Computed values

Calculations on orthorhombic Ba2CdBi2 [Cmc21] with r²SCAN yield a unit cell volume (20 atoms) of 805.5 Å³.

Calculations on monoclinic NdEr3S6 [P21/m] with r²SCAN yield a unit cell volume (Z = 2) of 463.0 Å³.

With PET-OMat-S (machine-learned potential), we obtain for orthorhombic Y4Sb3Bi [Fmmm] a unit cell volume of 971.8 Å³ and a number of atoms in the cell of 32.

Calculations on CaF2-type PtAl2 with GGA-PBE yield a unit cell volume of 210.1 Å³, a number of formula units Z of 4 and a volume per atom of 17.50 Å³.

Calculations on orthorhombic Ti2V3P5 [Cmcm] with r²SCAN+rVV10 yield a unit cell volume of 587.2 Å³ and a number of atoms in the cell of 40.

Calculations on rhombohedral Rb3LaCl6 [R-3] with DFT-LDA yield a unit cell volume (hexagonal axes, Z = 3) of 1036 Å³.

With GGA-PBEsol, we obtain for tetragonal Be2LiGaSe4 [I-42m] a unit cell volume of 311.5 Å³, a number of atoms in the cell of 16 and a volume per atom of 19.47 Å³.

Calculations on orthorhombic MgHgTe2 [Pmn21] with r²SCAN-L yield a unit cell volume of 257.8 Å³ and a number of atoms in the cell of 8.

With rev-vdW-DF2, we obtain for hexagonal WReS2Se2 [P-6m2] a unit cell volume of 113.0 Å³ and a number of formula units Z of 1.

With GGA-PBEsol, we obtain for CoPt4Fe3 [I4/mmm] (remark: not the ground state; doubtful: the cells may be in different spin or electronic states, so their differences needn't come from the stated change) a unit cell volume of 212.8 Å³ and a number of formula units Z of 2.

Calculations on triclinic CrAu8Ag2 [P-1] with GGA-PBEsol (remark: not the ground state) yield a unit cell volume of 183.9 Å³ and a number of formula units Z of 1.

With r²SCAN+rVV10, we obtain for SrCaTe4 [P4/nbm] a unit cell volume of 391.8 Å³ and a number of formula units Z of 2.

Calculations on tetragonal Sr2Bi2ICl [P4/nmm] with rev-vdW-DF2 yield a unit cell volume of 393.6 Å³, a number of formula units Z of 2 and a volume per atom of 32.80 Å³.

Calculations on HoAu3 [Pmmn] with PBE0 yield a unit cell volume (8 atoms) of 156.7 Å³ and a volume per atom of 19.59 Å³.

Calculations on hexagonal Co2In [P63/mmc] with GGA-PBEsol yield a unit cell volume of 80.68 Å³, a number of formula units Z of 2 and a volume per atom of 13.45 Å³.

Calculations on rhombohedral CsTlI2 [R3m] with r²SCAN yield a unit cell volume (hexagonal axes) of 608.6 Å³, a number of formula units Z of 3 and a volume per atom of 50.71 Å³.

Calculations on Sr2RuS4 [I4/mmm] with GGA-PBEsol yield a unit cell volume (14 atoms) of 308.9 Å³ and a volume per atom of 22.06 Å³.

With r²SCAN+rVV10, we obtain for tetragonal Ca4LaTe5 [I4/mmm] a unit cell volume (Z = 2) of 647.0 Å³.

Calculations on monoclinic TlGaSe2 with MS2 yield a unit cell volume of 1799 Å³ and a number of formula units Z of 16.

With GGA-PBEsol, we obtain for FeB-type HfSi [Pnma] a unit cell volume of 134.2 Å³ and a number of formula units Z of 4.

With r²SCAN, we obtain for orthorhombic TaVW [Imma] a unit cell volume (Z = 4) of 193.0 Å³.

Calculations on AgBi2AuSe4 [C2/c] with r²SCAN+rVV10 yield a unit cell volume (32 atoms) of 824.3 Å³.

Calculations on cubic SbSeI [F-43m] with r²SCAN+rVV10 yield a unit cell volume of 1710 Å³, a number of formula units Z of 16 and a volume per atom of 35.63 Å³.

Calculations on CoThCl6 [Pnna] with r²SCAN+U+rVV10 yield a unit cell volume (Z = 4) of 985.3 Å³.

With GGA-PBEsol, we obtain for hexagonal NaLiSe2 [P63/mmc] a unit cell volume of 172.6 Å³, a number of formula units Z of 2 and a volume per atom of 21.57 Å³.

Calculations on monoclinic CuGa5Se8 [C2] with r²SCAN yield a unit cell volume of 670.9 Å³ and a number of atoms in the cell of 28.

With r²SCAN, we obtain for rhombohedral MgS [R3m] a unit cell volume (hexagonal axes, 18 atoms) of 408.4 Å³.

With r²SCAN+U, we obtain for Na6NiO4 [Cc] a unit cell volume (44 atoms) of 571.1 Å³.

Calculations on Tl2S [R3] with PBE0 yield a unit cell volume (hexagonal axes) of 2597 Å³ and a number of atoms in the cell of 81.

Calculations on orthorhombic SnWO5 [Pmm2] with GGA-PBEsol yield a unit cell volume of 196.3 Å³ and a number of atoms in the cell of 14.

Calculations on Au5CuBi4 [I4] with GGA-PBEsol yield a unit cell volume of 439.1 Å³ and a number of formula units Z of 2.

Calculations on tetragonal Fe3Rh2Ir3 [P4/mmm] with r²SCAN yield a unit cell volume of 106.3 Å³ and a number of atoms in the cell of 8.